Computed values

Hf10La6S20Se6Sn in C2/m by DFT (r2SCAN) => unit cell volume (Z = 2) 2041 Å³
Ca2Ti2O5 in P4/mmm by DFT (r2SCAN) => unit cell volume 108.8 Å³, number of formula units Z 1
CrFeS2 in P-3m1 by DFT (PBE) => unit cell volume (Z = 1) 59.10 Å³, volume per atom 14.78 Å³
CaMo2O4 in I41/amd by DFT (PBEsol) => unit cell volume (Z = 4) 317.8 Å³
Cs2O4SiZn in Fmm2 by r2SCANh => unit cell volume 659.8 Å³, number of formula units Z 4
Al2C4Mo3Ti3 in P3m1 by DFT (r2SCAN) => unit cell volume (12 atoms) 148.5 Å³
ZrAs2 in Pnma by DFT (r2SCAN) => unit cell volume (Z = 4) 230.5 Å³
AsI3 in R-3 by r2SCAN+D3(BJ) => unit cell volume (hexagonal axes, 24 atoms) 918.8 Å³
La2ScZrO in P4/mmm by DFT (r2SCAN) => unit cell volume 119.2 Å³, number of formula units Z 1
C2NbV2 in R-3m by MACE-MPA-0 (machine-learned potential) => unit cell volume (hexagonal axes) 167.1 Å³, number of formula units Z 3
La3Mg3Ni2 in C2/m by DFT (r2SCAN) => unit cell volume 403.8 Å³, number of atoms in the cell 16
Ag4I4S18W9 in C2 by r2SCAN+rVV10 => unit cell volume 1592 Å³, number of atoms in the cell 70
LuSiO in R-3m by DFT-LDA => unit cell volume (hexagonal axes, 18 atoms) 279.1 Å³
Ca2IrSr in Cmcm by DFT (r2SCAN) => unit cell volume 498.5 Å³, number of formula units Z 4
Cu2In5Sr in C2/m by PET-MAD-S 1.6 (machine-learned potential) => unit cell volume (16 atoms) 364.4 Å³
La5Si3 in P63/mcm by DFT (r2SCAN) => unit cell volume (16 atoms) 482.7 Å³
CoFePt in I4mm by DFT (PBEsol) => unit cell volume (6 atoms) 74.66 Å³
As2B4InP3 in I-4m2 by PET-MAD-S 1.6 (machine-learned potential) => unit cell volume (Z = 2) 307.8 Å³
Ga4HfSb4Zr3 in I4mm by HISS => unit cell volume 514.7 Å³, number of atoms in the cell 24
WO3 in P-421m by PET-OMAD-S (machine-learned potential) => unit cell volume 222.9 Å³, number of formula units Z 4
rock-salt CsF in Fm-3m by revTPSS => unit cell volume (8 atoms) 223.0 Å³, volume per atom 27.87 Å³
H2LuO2S2Y in Pm by MS-PBEl => unit cell volume 122.9 Å³, number of atoms in the cell 8
TaSiC2 in R3m by SCAN+rVV10 => unit cell volume (hexagonal axes) 145.6 Å³, number of atoms in the cell 12
Ba2HfO6Ta in Fm-3m by DFT (r2SCAN) => unit cell volume (40 atoms) 564.8 Å³
CaCo2Zr2 in I4/mmm by hybrid DFT (HSE06) => unit cell volume (10 atoms) 197.3 Å³, volume per atom 19.73 Å³
Ba2SrAg in R3m by DFT (PBEsol) => unit cell volume (hexagonal axes) 583.3 Å³, number of formula units Z 3
Sc3MgAg2 in P4/mmm by DFT (r2SCAN) => unit cell volume (Z = 1) 126.3 Å³
CsRbCa2AsSb in P4mm by DFT-LDA => unit cell volume (6 atoms) 217.7 Å³, volume per atom 36.28 Å³
NPtTi2V in P4/mmm by OFR2 => unit cell volume (5 atoms) 64.56 Å³
Nowotny–Juza LiPZn by DFT (PBE) => unit cell volume 190.1 Å³, number of formula units Z 4
Al2S4Zn in P3m1 by DFT (r2SCAN) => unit cell volume (7 atoms) 137.9 Å³
CaCs2F4 in I4/mmm by r2SCAN+rVV10 => unit cell volume 292.9 Å³, number of atoms in the cell 14, volume per atom 20.92 Å³